Calculated properties

Crystal & Space group & Method & Result \\
\hline
IrPS & P213 & r²SCAN & conventional cell volume 182.0 Å³; number of atoms in the cell 12 \\
TiB & Pnma & PET-OMATPES (a learned potential that was trained on r2SCAN), at its own relaxed structure and not DFT's & conventional cell volume (Z = 4) 84.96 Å³; volume per atom 10.62 Å³ \\
cinnabar-type mercury oxide & - & revPBE+D3(BJ) & conventional cell volume 101.9 Å³; number of atoms in the cell 6; volume per atom 16.99 Å³ \\
Cs$_2$RbLuH$_6$ & I4/m & r²SCAN & conventional cell volume (Z = 10) 2238 Å³; volume per atom 22.38 Å³ \\
AlIn2GaSe4 & I222 & GGA-PBEsol & conventional cell volume 388.7 Å³; number of formula units Z 2 \\
BaNb$_2$O$_3$N & Pmm2 & r²SCAN & conventional cell volume (Z = 2) 205.4 Å³ \\
Na2HgI4 & Fd-3m & r2SCAN+rVV10 & conventional cell volume 2083 Å³; number of atoms in the cell 56; volume per atom 37.20 Å³ \\
TiNbSi2 & Cmmm & GGA-PBE & conventional cell volume (8 atoms) 123.2 Å³; volume per atom 15.40 Å³ \\